{"compound": "ZnV2O6", "space_group": "Pbcn", "system": "at 600 K", "method": "r²SCAN", "lattice thermal conductivity κL in the a direction [W m⁻¹ K⁻¹]": 1.9, "κL,b [W m⁻¹ K⁻¹]": 1.6, "lattice thermal conductivity along the c axis [W m⁻¹ K⁻¹]": 2.9}
{"compound": "alpha-Sn", "system": "at T = 300 K", "method": "r²SCAN", "lattice heat conductivity [W m⁻¹ K⁻¹]": 23, "isotopically pure lattice thermal conductivity [W m⁻¹ K⁻¹]": 25, "lattice thermal conductivity at a crystallite size of 100 nm [W m⁻¹ K⁻¹]": 6.9, "lattice thermal diffusivity [mm²/s]": 20, "ρc_v [MJ/(m³ K)]": 1.13, "heat-capacity-weighted anharmonic linewidth-to-frequency ratio in percent": 0.74, "experiment": "Sn (white, I41/amd): thermal conductivity = 62.8 W/(m K) (273 K)"}
{"compound": "Rb6Si2O7", "space_group": "P21/c", "system": "at 300 K", "method": "r²SCAN", "κL,b [W m⁻¹ K⁻¹]": 0.73, "lattice thermal conductivity along the c axis [W m⁻¹ K⁻¹]": 0.67}
{"compound": "orthorhombic Ca2CuAlO5", "space_group": "Ima2", "system": "at T = 600 K", "method": "r²SCAN", "lattice thermal conductivity κL in the a direction [W m⁻¹ K⁻¹]": 2.0, "κL,b [W m⁻¹ K⁻¹]": 2.6, "lattice thermal conductivity along the c axis [W m⁻¹ K⁻¹]": 2.8}